Computed values

With r²SCAN+U, we obtain for Li3Ni2SbO6 (C2/m) a net magnetisation per formula unit of 0.00 μB. Calculations on In2TeS4 (Pnna) with r²SCAN+rVV10 yield a net magnetisation per formula unit of 0.00 μB. Calculations on CeNiAs (P63/mmc) with DFT-PBEsol yield a net magnetisation per formula unit of 0.77 μB. Calculations on cubic perovskite CsPbF3 with DFT-r2SCAN yield a net magnetisation per formula unit of 0.00 μB. With r²SCAN+rVV10, we obtain for Cd2PoTe (I-42d) a net magnetisation per formula unit of 0.00 μB. Calculations on NbBr2Cl2 (Immm) with r²SCAN+rVV10 yield a net magnetisation per formula unit of 0.00 μB. Calculations on Ba3IrO6 (C2/m) with DFT-r2SCAN yield a net magnetisation per formula unit of 0.00 μB. With DFT-HSE06, we obtain for LiCo2O4 (P2/m) a net magnetisation per formula unit of 0.00 μB. Calculations on CsNaCaI3Br (Pnma) with DFT-r2SCAN yield a net magnetisation per formula unit of 0.00 μB. Calculations on NiMn2Cl6 (Pnnm) with r²SCAN+U yield a net magnetisation per formula unit of 0.00 μB. Calculations on CuNiO2 (P6_3/mmc) with r²SCAN+U yield a net magnetisation per formula unit of 1.0 μB. Calculations on LiNi5F12 (Cmmm) with DFT-r2SCAN (remark: another spin order may be lower) yield a net magnetisation per formula unit of 11.00 μB. Calculations on LuHf4O3 (R-3m) with DFT-HSE06 yield a net magnetisation per formula unit of 0.00 μB. Calculations on VSnS3Se (Pm) with SCAN (remark: another spin order may be lower) yield a net magnetisation per formula unit of 0.97 μB. With SCAN+rVV10, we obtain for MnCu3 (Pm-3m) (remark: not the ground state) a net magnetisation per formula unit of 4.23 μB. With DFT-r2SCAN, we obtain for Ti2TcO6 (P2/m) a net magnetisation per formula unit of 0.00 μB.